Computed values

InBiS₂ in No. 12, (010) surface plane, 9.3 Å slab by HSE06 (remark: doubtful: it includes the strain energy of another functional's geometry) -> surface energy σ 0.36 J/m²
Ag₃CuO₂ in No. 166, (022̄1) surface plane, outermost layer O, subsurface Ag₃Cu by r2SCAN -> surface energy σ 0.50 J/m²
lacunar spinel GaV4Se8 in F-43m, (110) surface, ending in Se over Se and V by r2SCAN -> surface energy σ 0.47 J/m²
La₄Zn₂O in No. 139, (001) surface plane, 14.6 Å slab by MACE-MPA-0 (machine-learned potential) -> surface energy σ 0.59 J/m²
hexagonal UPt₃, (0001) surface plane, 5.0 Å slab by LDA -> surface energy σ 1.68 J/m²
SrCu₂O₂ in No. 141, (103) surface plane by r2SCAN -> surface energy σ 0.91 J/m²
HgCdTe₂ in No. 33, (320) surface plane by r2SCAN+rVV10 -> surface energy σ 0.27 J/m²
Pd₂Pt in No. 164, (011̄2) surface plane by r2SCAN+rVV10 -> surface energy σ 2.16 J/m²
Ti₆ON₂ in No. 162, (0001) surface plane, outermost layer 3 Ti, subsurface ON₂ by r2SCAN -> surface energy σ 2.77 J/m²
TaRu₃Co₂Al₄ in No. 38, (010) surface plane, 4.2 Å slab by HSE06 (remark: doubtful: it includes the strain energy of another functional's geometry) -> surface energy σ 2.34 J/m²
SrCaYRuO6 in Pc, (11-1) surface by r2SCAN -> surface energy σ 1.21 J/m²
YPt₂Si in No. 62, (101) surface plane, outermost layer Y, subsurface Y and Pt₂Si by r2SCAN -> surface energy σ 1.44 J/m²
K₂HgSnTe₄ in No. 121, (301) surface plane by r2SCAN+rVV10 -> surface energy σ 0.39 J/m²
Cu₇Be₆ in No. 83, (130) surface plane by r2SCAN -> surface energy σ 1.98 J/m²
Ta3Nb2Ge4 in P21/c, (11-3) surface by r2SCAN -> surface energy σ 1.63 J/m²
Bi16O25 in I-42m, (110) surface by r2SCAN (remark: perhaps lowered by a distortion) -> surface energy σ 0.42 J/m²